Calculated properties

Crystal	Space group	Theory	Remark	Result
2H-CuAlO2	P63/mmc	PET-OMAD-S (machine-learned potential)	-	unit cell volume (8 atoms) 79.38 Å³
orthorhombic SrCaAuAl	Amm2, No. 38	DFT-r2SCAN	-	unit cell volume 234.3 Å³; number of atoms in the cell 8
hexagonal lutetium tribromide (LuBr3)	P63/m, No. 176	SevenNet-0+D3(BJ) (machine-learned potential)	-	unit cell volume (8 atoms) 257.9 Å³
monoclinic CaLaCuTe3	P21/m, No. 11	r2SCAN+rVV10	-	unit cell volume (12 atoms) 376.4 Å³
rhombohedral TaVSi2	R-3m, No. 166	DFT-r2SCAN	-	unit cell volume (hexagonal axes) 187.6 Å³; number of atoms in the cell 12; volume per atom 15.64 Å³
trigonal GeSi11	P3m1, No. 156	DFT-PBEsol	-	unit cell volume 242.7 Å³; number of atoms in the cell 12; volume per atom 20.22 Å³
cubic HfCo2Ga	Pm-3m, No. 221	DFT-PBEsol	-	unit cell volume 212.7 Å³; number of formula units Z 4
tetragonal Sn3Te	P4/mmm, No. 123	DFT (LDA)	-	unit cell volume 115.5 Å³; number of atoms in the cell 4; volume per atom 28.87 Å³
tetragonal TiNi8	I4/mmm, No. 139	SevenNet-0 (machine-learned potential)	-	unit cell volume 198.6 Å³; number of formula units Z 2
Ba3Ho2P4S16	Pbcn	revPBE	-	unit cell volume 2719 Å³; number of formula units Z 4; volume per atom 27.19 Å³
hexagonal WMoS2Se2	P-6m2, No. 187	GFN1-xTB (tight binding)	doubtful: it relaxed to a cell whose proportions differ from the given one's by over 8%	unit cell volume 109.0 Å³; number of formula units Z 1
Lu4FeCd3	P4/mmm	DFT-PBEsol	-	unit cell volume (Z = 1) 172.4 Å³
trigonal Al3BN3P	P3m1, No. 156	HISS	-	unit cell volume 85.95 Å³; number of formula units Z 1
cubic Hg3In2	I-43d, No. 220	DFT-r2SCAN	-	unit cell volume 1113 Å³; number of formula units Z 8
Zr3O	R-3c	MACE-MPA-0 (machine-learned potential)	-	unit cell volume (hexagonal axes, 24 atoms) 444.2 Å³
monoclinic dialuminum triselenide (Al2Se3)	Cm, No. 8	r2SCAN+D3(BJ)	-	unit cell volume (Z = 2) 228.4 Å³; volume per atom 22.84 Å³
rhombohedral CsNa2P	R-3m, No. 166	DFT-HSE06	-	unit cell volume (hexagonal axes, 12 atoms) 391.3 Å³
cubic thallous iodide (TlI)	Fm-3m, No. 225	SOGGA	-	unit cell volume (Z = 4) 320.6 Å³
tetragonal La5Cu3	P4/mmm, No. 123	DFT-r2SCAN	-	unit cell volume 222.0 Å³; number of formula units Z 1
antifluorite dilithium sulfide	-	AM05	-	unit cell volume (12 atoms) 185.1 Å³; volume per atom 15.42 Å³
Ca3HgO	Pm-3m	r2SCAN+rVV10	-	unit cell volume 110.3 Å³; number of formula units Z 1
rhombohedral CsK2Cu3As2	R-3m, No. 166	r2SCAN+rVV10	-	unit cell volume (hexagonal axes) 605.8 Å³; number of formula units Z 3
hexagonal Na2Zn2GeSn	P-6m2, No. 187	DFT (LDA)	-	unit cell volume 116.1 Å³; number of atoms in the cell 6
orthorhombic Ti3MoCo2	Fmm2, No. 42	DFT-PBE	-	unit cell volume 345.0 Å³; number of formula units Z 4
SrSiCO	P3m1	DFT (LDA)	-	unit cell volume (4 atoms) 66.25 Å³
Cs2SCl4IBr	I4mm	AM05	-	unit cell volume (18 atoms) 623.6 Å³
tetragonal SbB4As3O16	P-4, No. 81	r2SCAN+rVV10	-	unit cell volume 277.2 Å³; number of formula units Z 1
hexagonal tungsten(IV) sulfide (WS2)	P63/mmc, No. 194	PBE+D3(BJ)	-	unit cell volume (Z = 2) 104.6 Å³
MgNi	P4/mmm	DFT-r2SCAN	-	unit cell volume 27.34 Å³; number of formula units Z 1
hexagonal NbAu2	P6/mmm, No. 191	revPBE	-	unit cell volume (Z = 1) 53.37 Å³
rhombohedral Ca2NiZn6	R-3m, No. 166	DFT-PBE	-	unit cell volume (hexagonal axes, Z = 6) 967.1 Å³
hexagonal Sc2BiAlO6	P-6m2, No. 187	SevenNet-0 (machine-learned potential)	-	unit cell volume 132.2 Å³; number of atoms in the cell 10